compound; symmetry; system; functional; remark; formation energy [eV/atom]; observed
Sr₂FeAl₃O₈; P2₁; -; r2SCAN+U; -; -3.07; -
HgGe(PO₄)₂; C2/m; -; r²SCAN; -; -1.93; -
CuAuMnGeSe₄; I-4; -; vdW-DF2; -; -0.25; -
Cu4SnGeS6; P1; 1 + 1 superlattice; r²SCAN; doubtful: it includes the strain energy of another functional's geometry; -0.43; -
Mg₅InSn₆; Immm; -; r²SCAN; -; -0.04; -
RbBePO4; Pna21; -; HSE; -; -2.59; -
Ba₄PtO₆; R-3c; -; HSE; -; -2.18; -
NbGe2; I4/mmm; -; r²SCAN; -; -0.24; NbGe2 (hexagonal, P6222): formation enthalpy = -0.301 eV/atom (298 K, derived from disproportionation temperature and thermodynamic data)